Simulation summary

When Rb2NaTlI6 [Fm-3m] is calculated with r2SCAN+rVV10, the magnetic moment is 0.00 μ_B/atom.

We ran DFT-PBE on rhombohedral zinc indium oxide Zn₃In₂O₆ [#160] and found that its magnetic moment is 0.00 μ_B/atom.

We ran rev-vdW-DF2 on tetragonal Sr₂CuO₂Cl₂ (SCOC) [#139] and found that its magnetic moment is 0.00 μ_B/atom.

We ran DFT-PBE on Ca2CoFeO6 [P21/c] and found that its magnetic moment is 0.45 μ_B/atom.

When rhombohedral Sr₂LuSbO₆ [#148] is calculated with DFT-r2SCAN, the magnetic moment is 0.00 μ_B/atom.

When tetragonal potassium gallium chromium fluoride K₄GaCr₂F₁₂ [#109] is calculated with r2SCAN+U, the magnetic moment is 0.00 μ_B/atom.

We ran DFT-r2SCAN on BaZnInPb2 [I4mm] and found that its magnetic moment is 0.00 μ_B/atom.

When triclinic sodium tungsten oxide Na₄WO₅ [#2] is calculated with r2SCAN+rVV10, the magnetic moment is 0.00 μ_B/atom.

We ran DFT (LDA) on trigonal cesium silver chromium chloride Cs₂AgCrCl₆ [#164] (ε_[11-20] = -2%, uniaxial) and found that its magnetic moment is 0.30 μ_B/atom.

When rhombohedral Cr₂O₃ (chromium sesquioxide) [#167] is calculated with r2SCAN+U+rVV10, the magnetic moment is 0.00 μ_B/atom.

When rhombohedral Na₂Al₂O(BO₃)₂ [#146] is calculated with DFT-r2SCAN, the magnetic moment is 0.00 μ_B/atom.

We ran DFT-r2SCAN on Lu2Hf3O9 [Cm] and found that its magnetic moment is 0.00 μ_B/atom.

We ran DFT-r2SCAN on orthorhombic PtSb₂ (platinum diantimonide) [#58] and found that its magnetic moment is 0.00 μ_B/atom.

We ran DFT-r2SCAN on β-molybdenum diboride and found that its magnetic moment is 0.00 μ_B/atom.

When orthorhombic Th-In compound ThIn [#63] is calculated with DFT-PBEsol, the magnetic moment is 0.00 μ_B/atom.

We ran DFT-r2SCAN on orthorhombic Tl₃VO₄ (thallium(I) orthovanadate) [#40] and found that its magnetic moment is 0.00 μ_B/atom.